Calculated properties

Within HISS, CoPdNi4 in Cmmm (+0.75% biaxial strain in the (001) plane) (remark: doubtful: it relaxed to a cell whose proportions differ from the given one's by over 8%) is found to have a N(E) within ~0.2 eV of EF of 0.287 states/eV per atom, a spin polarisation near the Fermi level of -31.43 %, a maximum site-projected spin moment of 2.141 μB, a strain energy of 42.34 meV per atom and an average in-plane stress (tensile positive) of 0.642 GPa.
Within r2SCAN+rVV10, MgInBi in F-43m is found to have an absorptive part of the interband relative permittivity at 0.5 eV of 98, an absorptive part of the interband relative permittivity at 0.75 eV of 268, an absorptive part of the interband relative permittivity at 1 eV of 128, an absorptive part of the interband relative permittivity at 1.25 eV of 46, an absorptive part of the interband relative permittivity at 1.5 eV of 35 and an absorptive part of the interband relative permittivity at 2 eV of 17.